[r2SCAN meta-GGA] Nb6CoRu (space group Pm-3): electric field gradient (EFG) Vzz at niobium nuclei = 13.3 ×10²¹ V/m², (Vxx − Vyy)/Vzz at the Nb site = 0.34, magnitude of e²qQ/h at the Nb site = 103 MHz, Nb NQR frequency ν_NQR (highest line) = 17.0 MHz, electric field gradient (EFG) Vzz at cobalt nuclei = -0.60 ×10²¹ V/m², (Vxx − Vyy)/Vzz at the Co site = 0.52
[r2SCAN+rVV10 with HSE06 band edges] P4/mmm FeNi(100) on Fd-3m CoCr2O4(110) (remark: this method failed a lab check: a barrier's change between two metals on one substrate): n-SBH = 1.80 eV, p-SBH = 2.05 eV
[DFT (PBEsol)] CdHg₂S₂Se (space group #36): formation enthalpy = -0.33 eV/atom
[r2SCAN meta-GGA] HfRuPtAl (space group I-4m2): electric field gradient (EFG) Vzz at aluminum nuclei = 0.31 ×10²¹ V/m², (Vxx − Vyy)/Vzz at the Al site = 0.00, magnitude of e²qQ/h at the Al site = 1.08 MHz, Al NQR frequency ν_NQR (highest line) = 0.325 MHz